Calculated properties

With Boltzmann equation in r2SCAN+rVV10, we obtain for Ge3SiS8 in P-4m2 (temperature: 300) an average κ_lat (r2SCAN+vdW, 300 K) of 25.6 W/mK, a r2SCAN BTE phonon thermal conductivity κph in the direction of poorest heat conduction at 300 K of 0.77 W/mK, a κL anisotropy (max/min) at 300 K from the r²SCAN phonon BTE of 49.05, an average phonon broadening relative to mode frequency at 300 K from the BTE with the r2SCAN functional of 0.70 % and a wave-like tunneling fraction of the lattice thermal conductivity at 300 K from the Boltzmann transport equation with r2SCAN of 1.00 %. Calculations on Hg4Ga2Te6IBr in #1 (temperature: 300) with Boltzmann equation in r2SCAN+rVV10 yield an average κ_lat (r2SCAN+vdW, 300 K) of 0.47 W/mK, a r2SCAN BTE phonon thermal conductivity κph in the direction of poorest heat conduction at 300 K of 0.41 W/mK, a κL anisotropy (max/min) at 300 K from the r²SCAN phonon BTE of 1.39, an average phonon broadening relative to mode frequency at 300 K from the BTE with the r2SCAN functional of 4.17 % and a wave-like tunneling fraction of the lattice thermal conductivity at 300 K from the Boltzmann transport equation with r2SCAN of 14.68 %. Calculations on Rb2CdGeTe4 in #121 (temperature: 300) with Boltzmann equation in r2SCAN+rVV10 yield an average κ_lat (r2SCAN+vdW, 300 K) of 0.92 W/mK, a r2SCAN BTE phonon thermal conductivity κph in the direction of poorest heat conduction at 300 K of 0.70 W/mK, a κL anisotropy (max/min) at 300 K from the r²SCAN phonon BTE of 1.94, an average phonon broadening relative to mode frequency at 300 K from the BTE with the r2SCAN functional of 2.73 % and a wave-like tunneling fraction of the lattice thermal conductivity at 300 K from the Boltzmann transport equation with r2SCAN of 7.85 %. With Boltzmann equation in r2SCAN+rVV10, we obtain for CsNaGd2S4 in #166 (temperature: 300) (remark: without scattering by spins) an average κ_lat (r2SCAN+vdW, 300 K) of 3.5 W/mK, a r2SCAN BTE phonon thermal conductivity κph in the direction of poorest heat conduction at 300 K of 1.67 W/mK and a κL anisotropy (max/min) at 300 K from the r²SCAN phonon BTE of 2.61.